RPBE gives ordered Ca4YNi8Ge0.5Si1.5(100) (P2_1/c) (remark: on the CaNi side of (100), next to Ca, Ni and Y) a dissociation barrier of adsorbed N2 (RPBE) of 0.76 eV and a transition-state energy E_TS for dissociative adsorption of N2 with the RPBE functional of -0.05 eV.